Calculated properties

SnGe7 [P3m1] / GFN1-xTB (tight binding) / conventional cell volume: 201.8 Å³ / number of formula units Z: 1 / volume per atom: 25.22 Å³
calcium metagermanate perovskite [Pnma, no. 62] / r²SCAN0 / conventional cell volume (Z = 4): 202.2 Å³ / volume per atom: 10.11 Å³
zirconium titanate [Cmmm, no. 65] / DFT (PBE) / conventional cell volume: 142.3 Å³ / number of atoms in the cell: 12
FrMgI3 [P6_3/mmc, no. 194] / PET-MAD-S 1.6+D3(BJ) (machine-learned potential) / conventional cell volume: 409.0 Å³ / number of atoms in the cell: 10
SiC2O4 [C2/c, no. 15] / r²SCAN+rVV10 / conventional cell volume (28 atoms): 353.8 Å³
divanadium pentoxide [Imm2, no. 44] / r2SCAN meta-GGA / conventional cell volume (Z = 2): 178.9 Å³
Tl3SnCl5 [C2/m, no. 12] / r²SCAN+rVV10 / conventional cell volume (36 atoms): 1030 Å³
CdHg6Se5Te2 [R3m] / DFT (PBEsol) / conventional cell volume (hexagonal axes): 1274 Å³ / number of formula units Z: 3
La2Cu4P3 [I-4m2] / r2SCAN meta-GGA / conventional cell volume (18 atoms): 321.2 Å³
RbTaSe2 [P-6m2, no. 187] / WC / conventional cell volume (Z = 1): 92.41 Å³
half-Heusler LiAlSn / r2SCAN meta-GGA / conventional cell volume (Z = 4): 262.4 Å³
CdHgSeTe [P3m1, no. 156] / DFT (PBEsol) / conventional cell volume (4 atoms): 126.2 Å³
CaCuP [P6_3/mmc, no. 194] / SevenNet-l3i5 (machine-learned potential) / conventional cell volume (Z = 2): 111.5 Å³
LiYI4 [P2/c, no. 13] / r2SCAN meta-GGA / conventional cell volume (12 atoms): 481.0 Å³ / volume per atom: 40.08 Å³
Ca3Al2Ge4O14 [P321, no. 150] / r2SCAN meta-GGA / conventional cell volume (Z = 1): 274.4 Å³ / volume per atom: 11.93 Å³
NbRh7 [Fm-3m, no. 225] / AM05 / conventional cell volume: 442.3 Å³ / number of atoms in the cell: 32
K2BaPuO4 [P2/m] / r2SCAN meta-GGA / conventional cell volume (Z = 1): 149.0 Å³
Mo6FeSe8 [R-3, no. 148] / MACE-MPA-0 (machine-learned potential) / conventional cell volume (hexagonal axes, 45 atoms): 920.3 Å³
CeCoP [P6_3/mmc, no. 194] / r2SCAN meta-GGA / conventional cell volume: 104.6 Å³ / number of atoms in the cell: 6
NbMoW2 [Imm2, no. 44] / HSE06 hybrid DFT / conventional cell volume: 257.9 Å³ / number of formula units Z: 4
NiGa3 [Cmmm, no. 65] / r2SCAN meta-GGA / conventional cell volume (Z = 2): 125.7 Å³
GePBr [P3m1] / r²SCAN+rVV10 / conventional cell volume: 75.81 Å³ / number of formula units Z: 1 / volume per atom: 25.27 Å³
YBi3S4Se2 [Pm, no. 6] / rVV10 / conventional cell volume (10 atoms): 277.3 Å³ / volume per atom: 27.73 Å³
Zn4SiGeO8 [I-4, no. 82] / HSE06 hybrid DFT / conventional cell volume: 332.2 Å³ / number of formula units Z: 2